[DFT-r2SCAN] Pd7Ag3 (C2/m, No. 12): unit cell volume = 311.2 Å³, number of atoms in the cell = 20, volume per atom = 15.56 Å³
[PET-OMAD-S (machine-learned potential)] Rb2LiIrI6 (P-3m1, No. 164): cell volume = 381.6 Å³, number of atoms in the cell = 10
[MACE-MPA-0 (machine-learned potential)] RuPdSi2 (Fm-3m): volume of the conventional unit cell = 212.7 Å³, number of formula units Z = 4
[PET-OMat-S (machine-learned potential)] NaCaTlSn (F-43m, No. 216): volume of the conventional unit cell (16 atoms) = 456.7 Å³, volume per atom = 28.54 Å³
[vdW-DF2] Ti3Ta3GeSi2 (P-62m, No. 189): unit cell volume (9 atoms) = 151.7 Å³
[PET-OMat-S (machine-learned potential)] Pu2Rh2In (P4/mbm): cell volume (10 atoms) = 210.7 Å³
[PET-OMat-S (machine-learned potential)] TaTiC (P3m1): unit cell volume (3 atoms) = 40.65 Å³
[DFT-HSE06] cubic Laves phase YIr2: volume of the conventional unit cell (Z = 8) = 424.3 Å³
[DFT-PBE] Ti2VCN2 (Imm2, No. 44): cell volume V (12 atoms) = 114.3 Å³
[DFT (LDA)] GaB5N4P2 (Amm2, No. 38): unit cell volume (24 atoms) = 283.7 Å³, volume per atom = 11.82 Å³
[GFN1-xTB (tight binding)] In4PAs2Sb (Pmm2, No. 25): unit cell volume (8 atoms) = 232.2 Å³, volume per atom = 29.03 Å³
[DFT-r2SCAN] La2MgAg3Sn4 (P-4m2, No. 115): cell volume (10 atoms) = 250.4 Å³, volume per atom = 25.04 Å³